Within AM05, CsK3S2 (P-4m2) is found to have a V/N of 35.8 Å^3/atom. Within DFT-r2SCAN, SrCa2Zn9 (No. 166) is found to have a nearest-neighbour spacing d(Zn–Zn) of 2.63 Å, a shortest Ca–Zn bond length of 3.17 Å and a shortest Sr–Zn bond length of 3.19 Å. Within DFT-r2SCAN, the (100) surface of SrLa2S2F4 (I4/mmm) (6.0 Å film) is found to have a surface IP of 4.54 eV. La3Fe7Ga2 (No. 166) was studied in DFT-r2SCAN, where its Bader volume averaged over La sites equals 21.3 Å³, its Bader volume averaged over Fe sites equals 16.1 Å³ and its Bader volume averaged over Ga sites equals 16.6 Å³. Within r²SCAN+rVV10, V2O3(SeO3)2 (No. 14) is found to have a Bader volume averaged over V sites of 6.8 Å³, a Bader volume averaged over Se sites of 14.0 Å³ and a Bader volume averaged over O sites of 14.1 Å³. Ca2AgAu3Zn4 (No. 115) was studied in DFT-r2SCAN, where its reflectance at 450 nm equals 72 %, its reflectance at 550 nm equals 74 %, its reflectance at 633 nm equals 80 % and its reflectance at 650 nm equals 80 %. CrPtB (No. 63) was studied in DFT-r2SCAN, where its reflectance at 450 nm equals 53 %, its reflectance at 550 nm equals 60 %, its reflectance at 633 nm equals 64 % and its reflectance at 650 nm equals 65 %. Within PET-OMat-S (machine-learned potential), Pt3Cd (P-6m2) is found to have a GH of 41.28 GPa, a Hill Young's modulus EH of 115.3 GPa, a second-order elastic constant C11 of 239.1 GPa, a second-order elastic constant C12 of 153.4 GPa, a second-order elastic constant C13 of 147.7 GPa and a second-order elastic constant C33 of 299.5 GPa.